DFT results

- rhombohedral CdIn₂PbO₆ in R3: r²SCAN+rVV10 cell volume (hexagonal axes) 395.4 Å³, number of formula units Z 3, volume per atom 13.18 Å³
- Zr2Ag2ZnF14 in C2/m: SevenNet-l3i5 (machine-learned potential) cell volume 580.7 Å³, number of formula units Z 2
- cubic SnGe in F4̄3m: PBEsol cell volume (8 atoms) 228.4 Å³, volume per atom 28.55 Å³
- KCuSc2S4 in Cmcm: r2SCAN cell volume (Z = 4) 646.4 Å³, volume per atom 20.20 Å³
- orthorhombic La₂LuAl₃O₉ in Cmmm: r2SCAN cell volume (30 atoms) 314.5 Å³
- orthorhombic Be₂Al₃As₃Te₂ in Imm2: r2SCAN cell volume 456.0 Å³, number of formula units Z 2
- tetragonal Mg₂HgO₃ in P4₂/mmc: r2SCAN cell volume (Z = 2) 202.9 Å³, volume per atom 16.91 Å³
- monoclinic Ti₂CuAl in P2₁/m: r2SCAN cell volume 121.5 Å³, number of formula units Z 2, volume per atom 15.19 Å³